DFT results

Li$_{2}$CaO$_{2}$ in P$\bar{3}$m1 / r²SCAN / unit-cell volume (5 atoms) 52.10 Å³
LaZnAl$_{3}$ in I4mm / r²SCAN / unit-cell volume 203.0 Å³ / number of formula units Z 2
Ti$_{3}$Ni in Pm$\bar{3}$n / DFT-LDA / unit-cell volume (8 atoms) 111.5 Å³
Mo2GeC in P3m1 / DFT-LDA / unit-cell volume (Z = 1) 57.66 Å³ / volume per atom 14.41 Å³
Ag$_{2}$CO$_{3}$ in C2/m / PET-OMat-S (machine-learned potential) (remark: doubtful: it relaxed to a cell whose proportions differ from the given one's by over 8%) / unit-cell volume (24 atoms) 339.2 Å³
Ni$_{3}$Sb in P6$_{3}$/mmc / GGA-PBEsol / unit-cell volume (Z = 2) 99.45 Å³
PbZrSe$_{3}$ in P6$_{3}$/mmc / PET-OMAD-S (machine-learned potential) / unit-cell volume (Z = 2) 259.7 Å³
La$_{2}$VTe$_{5}$ in Pbam / r2SCAN+rVV10 / unit-cell volume 478.1 Å³ / number of formula units Z 2 / volume per atom 29.88 Å³
CuPbAsO$_{4}$ in P$\bar{1}$ / r²SCAN / unit-cell volume (Z = 2) 214.6 Å³
ordered Rb$_{0.5}$Li$_{0.5}$I in I$\bar{4}$2d / r2SCAN+rVV10 / unit-cell volume (16 atoms) 613.6 Å³
Na$_{3}$LiZn$_{2}$S$_{4}$ in Imm2 / GGA-PBE / unit-cell volume 415.3 Å³ / number of atoms in the cell 20
AgCd$_{2}$AlS$_{4}$ in I$\bar{4}$2m / CAM-B3LYP / unit-cell volume 377.6 Å³ / number of atoms in the cell 16
Nd$_{2}$MgTiO$_{6}$ in P2$_{1}$/c / r²SCAN / unit-cell volume 238.6 Å³ / number of formula units Z 2
Br6K2LuRb in R3, rhombohedral / GGA-PBEsol / unit-cell volume (hexagonal axes) 1142 Å³ / number of atoms in the cell 30 / volume per atom 38.08 Å³
PbCd$_{3}$Se$_{4}$ in Cm / DFT-LDA / unit-cell volume 438.6 Å³ / number of formula units Z 2
HfSn3Te8 in R-3m / WC / unit-cell volume (hexagonal axes) 1134 Å³ / number of formula units Z 3
ordered Mg$_{0.875}$Zn$_{0.125}$O in Cmmm / GGA-PBEsol / unit-cell volume 300.2 Å³ / number of atoms in the cell 32 / volume per atom 9.380 Å³
Sr$_{5}$Nb$_{2}$O$_{10}$ in C2 / r2SCAN+rVV10 / unit-cell volume 495.0 Å³ / number of atoms in the cell 34
Cs$_{2}$HfCl$_{6}$ in Fm$\bar{3}$m / HSE06+D3 / unit-cell volume (36 atoms) 1086 Å³ / volume per atom 30.17 Å³
cubic GeTe / r²SCAN / unit-cell volume 213.2 Å³ / number of atoms in the cell 8
Mg$_{3}$Ag$_{4}$Ga$_{2}$ in C2/m / r²SCAN / unit-cell volume (18 atoms) 322.0 Å³
KBa$_{2}$NbS$_{4}$F$_{2}$ in P$\bar{1}$ / r2SCAN+rVV10 / unit-cell volume (Z = 2) 542.0 Å³
Ba3Zr2S7 in I4/mmm / r2SCAN+rVV10 / unit-cell volume 638.6 Å³ / number of formula units Z 2 / volume per atom 26.61 Å³
In$_{4}$S$_{2}$Se$_{3}$Te in Pm / DFT-LDA / unit-cell volume 250.1 Å³ / number of atoms in the cell 10 / volume per atom 25.01 Å³